DFT results

1. ZnTe (P6₃mc): DFT-PBE volume of the unit cell (Z = 10) 590.6 Å³, volume per atom 29.53 Å³
2. Li₃BN₂ (P4₂/mnm): DFT-PBEsol unit-cell volume (12 atoms) 110.4 Å³
3. ordered Sn₀.₅Si₀.₅O₂ (F4̄3m): PBE+rVV10L unit cell volume (24 atoms) 543.8 Å³
4. BaAgAs (P6₃/mmc): PET-MAD-S 1.6 (machine-learned potential) unit-cell volume 166.7 Å³, number of atoms in the cell 6
5. Rb₅NaO₂Te (P4/mmm): hybrid DFT (HSE06) unit cell volume (9 atoms) 322.2 Å³
6. Al2B3N4As (Imm2): r²SCAN+D3(BJ) unit-cell volume 201.6 Å³, number of formula units Z 2, volume per atom 10.08 Å³
7. Hf₂NbAg (P4/mmm): DFT-PBEsol volume of the unit cell (4 atoms) 76.64 Å³
8. MoVC (P3m1): vdW-DF-C09 volume of the unit cell 34.53 Å³, number of atoms in the cell 3